Simulation summary

| compound | space group | method | result |
|---|---|---|---|
| tetragonal PbTiO3 | P4mm | revPBE | unit cell volume (5 atoms) 73.53 Å³; volume per atom 14.71 Å³ |
| tetragonal SrZrO3 | I4/mcm | revPBE | unit cell volume (Z = 4) 288.8 Å³ |
| scandium aluminate | Imma | DFT-r2SCAN | unit cell volume (20 atoms) 189.8 Å³ |
| calcium gold sulfide (CaAu2S2) | I4_1/amd | r2SCAN+rVV10 | unit cell volume 434.4 Å³; number of formula units Z 4; volume per atom 21.72 Å³ |